First-principles data

DFT-r2SCAN gives Zn2Sn2AsP3 (C2) (calculated at 300 K) a phonon frequency below which 50% of the heat is carried of 43 cm^-1 and a phonon frequency below which 90% of the heat is carried of 94 cm^-1.
DFT-r2SCAN predicts that Sr2YAlS5 (Cmc21) (calculated at 300 K) has a phonon frequency below which 50% of the heat is carried of 50 cm^-1 and a phonon frequency below which 90% of the heat is carried of 160 cm^-1.
r²SCAN+rVV10 gives Cs2HgSe2 (Pbam) (at 300 K) a phonon frequency below which 50% of the heat is carried of 21 cm^-1 and a phonon frequency below which 90% of the heat is carried of 57 cm^-1.
r²SCAN+rVV10 gives Pt2Te3 (R-3m) (at 300 K) a phonon frequency below which 50% of the heat is carried of 55 cm^-1 and a phonon frequency below which 90% of the heat is carried of 92 cm^-1.
r²SCAN+U predicts that NbV3O8 (Cm) (calculated at 600 K) has a phonon frequency below which 50% of the heat is carried of 74 cm^-1 and a phonon frequency below which 90% of the heat is carried of 288 cm^-1.
r²SCAN+U gives MgCoO2 (P21/m) (calculated at 600 K) a phonon frequency below which 50% of the heat is carried of 93 cm^-1 and a phonon frequency below which 90% of the heat is carried of 316 cm^-1.
DFT-r2SCAN predicts that GdCuO3 (Pnma) (calculated at 300 K) has a phonon frequency below which 50% of the heat is carried of 62 cm^-1 and a phonon frequency below which 90% of the heat is carried of 182 cm^-1.
r²SCAN+rVV10 predicts that RbLaSeS (R3m) (calculated at 300 K) has a phonon frequency below which 50% of the heat is carried of 51 cm^-1 and a phonon frequency below which 90% of the heat is carried of 96 cm^-1.
DFT-r2SCAN gives Be2Si2AsP3 (C2) (calculated at 600 K) a phonon frequency below which 50% of the heat is carried of 86 cm^-1 and a phonon frequency below which 90% of the heat is carried of 183 cm^-1.
r²SCAN+U predicts that CuNiV4O12 (C2) (calculated at 300 K) has a phonon frequency below which 50% of the heat is carried of 55 cm^-1 and a phonon frequency below which 90% of the heat is carried of 327 cm^-1.
r²SCAN+rVV10 predicts that BaLaAgSe2S (Cmcm) (calculated at 300 K) has a phonon frequency below which 50% of the heat is carried of 39 cm^-1 and a phonon frequency below which 90% of the heat is carried of 106 cm^-1.
DFT-r2SCAN gives MgZnPdF6 (P-31c) (calculated at 300 K) a phonon frequency below which 50% of the heat is carried of 60 cm^-1 and a phonon frequency below which 90% of the heat is carried of 140 cm^-1.
DFT-r2SCAN gives Li8PbO6 (R-3) (at 300 K) a phonon frequency below which 50% of the heat is carried of 60 cm^-1 and a phonon frequency below which 90% of the heat is carried of 175 cm^-1.
DFT-r2SCAN gives ZnTiN2 (I-42d) (calculated at 300 K) a phonon frequency below which 50% of the heat is carried of 71 cm^-1 and a phonon frequency below which 90% of the heat is carried of 132 cm^-1.
r²SCAN+U predicts that Rb2CoF6 (Fm-3m) (at 300 K) has a phonon frequency below which 50% of the heat is carried of 47 cm^-1 and a phonon frequency below which 90% of the heat is carried of 86 cm^-1.
DFT-r2SCAN gives TiW7 (Im-3m) (calculated at 300 K) a phonon frequency below which 50% of the heat is carried of 102 cm^-1 and a phonon frequency below which 90% of the heat is carried of 165 cm^-1.
r²SCAN+U gives FeBO3 (Pnma) (at 300 K) a phonon frequency below which 50% of the heat is carried of 99 cm^-1 and a phonon frequency below which 90% of the heat is carried of 232 cm^-1.
DFT-r2SCAN predicts that ThB2O5 (C2/c) (calculated at 300 K) has a phonon frequency below which 50% of the heat is carried of 46 cm^-1.
DFT-r2SCAN gives Rb2CeO3 (C2/m) (calculated at 300 K) a phonon frequency below which 50% of the heat is carried of 72 cm^-1 and a phonon frequency below which 90% of the heat is carried of 277 cm^-1.
DFT-r2SCAN gives double perovskite Sr2GdSbO6 (calculated at 600 K) a phonon frequency below which 50% of the heat is carried of 56 cm^-1 and a phonon frequency below which 90% of the heat is carried of 196 cm^-1.
r²SCAN+rVV10 predicts that Nd4N2Te3 (Pnma) (at 300 K) has a phonon frequency below which 50% of the heat is carried of 35 cm^-1 and a phonon frequency below which 90% of the heat is carried of 382 cm^-1.
r²SCAN+rVV10 predicts that Lu2MnSe4 (Fd-3m) (calculated at 600 K) has a phonon frequency below which 50% of the heat is carried of 29 cm^-1 and a phonon frequency below which 90% of the heat is carried of 72 cm^-1.
DFT-r2SCAN gives CaTi2O5 (Pmmn) (calculated at 600 K) a phonon frequency below which 50% of the heat is carried of 111 cm^-1 and a phonon frequency below which 90% of the heat is carried of 641 cm^-1.
r²SCAN+rVV10 gives Cs2SiS3 (C2/m) (calculated at 300 K) a phonon frequency below which 50% of the heat is carried of 27 cm^-1 and a phonon frequency below which 90% of the heat is carried of 70 cm^-1.